| formula | symmetry | system | functional | remark | electron effective mass m* [m0] |
|---|---|---|---|---|---|
| Mn2GaCr3O8 | R-3m | - | r2SCAN+U | - | 1.00 |
| BiBaSbO₆ | P312 | with the lattice vectors of BaBiAsO₆ | PBEsol | - | 0.50 |
| Ti₂Y₂O₇ | P2₁ | - | r2SCAN | - | 3.80 |
| RbSb2Se4 | P-1 | - | r2SCAN+rVV10 | - | 0.61 |
| La4PdO8 | Cmmm | - | r2SCAN | doubtful | 1.61 |
| ZnHg₂BeTe₄ | Pmm2 | - | r2SCAN+rVV10+SOC | - | 0.07 |
| RhNaF₄ | P2₁/c | - | r2SCAN | - | 4.10 |
| zinc-blende BeTe | - | under uniaxial strain of -2.4% in the [110] direction | PBEsol | - | 0.33 |
| Sb₄S₂TeSeCl₄ | Cm | - | r2SCAN+D3(BJ) | - | 0.50 |
| BaGdCuSe2S | Cmcm | - | r2SCAN+rVV10 | - | 0.56 |
| spinel Fe₂CoO₄ | - | - | r2SCAN+U | - | 1.60 |
| LiPrC₂O₆ | C2/c | - | r2SCAN | - | 1.80 |
| Al₆MgO₁₀ | Cm | - | r2SCAN | - | 0.54 |
| AgZn2GaTe4 | I-42m | - | HSE06 | - | 0.11 |
| AgSrSBr | R3̄m | - | r2SCAN+rVV10 | - | 0.44 |
| AlGa₂InAsSb₃ | Cm | - | LDA | - | 0.02 |
| PbSr₂O₄ | P2₁/m | - | r2SCAN | - | 0.53 |
| Sm₂CeTl₃S₆ | C2/m | - | r2SCAN+rVV10 | - | 5.50 |
| Zn₂SeTe | P3m1 | - | PBEsol | - | 0.10 |
| KYNa₂I₅Br | P1 | - | r2SCAN | - | 2.40 |
| ScRb₂Si₄O₁₀F | I4/m | - | r2SCAN | - | 0.52 |
| Nb₂CaCs₂O₇ | I4/mmm | - | r2SCAN | - | 0.49 |
| BaAl2SnO6 | P-3m1 | - | r2SCAN+rVV10 | - | 0.44 |
| RhKCsCl₆ | P312 | - | r2SCAN+rVV10 | - | 26.00 |
| LuTeH | P6̄m2 | - | r2SCAN+D4 | doubtful | 0.29 |
| GaAg₂BTe₄ | I4̄ | - | r2SCAN | - | 0.10 |
| Sn₄CdZnSr₄O₂S₁₂ | P4̄ | - | r2SCAN | - | 0.27 |
| BaZnV2O7 | P21/c | - | r2SCAN | - | 6.00 |
| AuLaS₂ | Pc | - | r2SCAN+rVV10 | - | 0.58 |
| Ta2O5 | Pbam | -2% uniaxial strain along [100] | PBEsol | - | 0.70 |
| InBeTlF₄ | P2₁/m | - | r2SCAN | - | 0.93 |
| CS₁₄ | R3̄m | - | rVV10 | - | 0.49 |